| compound | space group | case | method | remark | result |
|---|---|---|---|---|---|
| orthorhombic AgGa$_4$ | Imma | - | DFT-r2SCAN | - | average Bader charge of Ag -0.21 e; average Bader charge of Ga 0.05 e |
| glassy O$_{66.67}$Ti$_{33.33}$ | - | Ti$_{i}$ defect, site-averaged, E$_F$ at the VBM, referenced to ω-Ti | DFT-r2SCAN | the same calculation in HSE06 failed its lab check; a learned potential made the glass | formation energy of the defect with charge +4 -12.70 eV; formation energy of the defect with charge +3 -10.23 eV; formation energy of the defect with charge +2 -7.47 eV; formation energy of the defect with charge +1 -4.74 eV |
| mullite-type NdMn$_2$O$_5$ | - | temperature: 600 K | r2SCAN+U | - | phonon frequency at which cumulative κ$_{lat}$ reaches 50% of the total 66 cm^-1; phonon frequency at which cumulative κ$_{lat}$ reaches 90% of the total 194 cm^-1 |
| hexagonal YCu$_5$(10$\bar{1}$0)/cubic BaZrO$_3$(100) | - | - | r2SCAN+rVV10 | - | shortest nearest-neighbour distance across the interface 2.07 angstrom; potential step due to the interface dipole 1.30 eV |